First-principles data

| Formula | Space group | Functional | Result |
|---|---|---|---|
| Co$_{5}$Ni$_{6}$Al | Immm, orthorhombic | DFT-PBEsol | volume of the unit cell (Z = 2) 253.8 Å³ |
| K$_{2}$NaSb | P4$_{2}$/mmc, tetragonal | r²SCAN+rVV10 | conventional cell volume (Z = 2) 261.4 Å³ |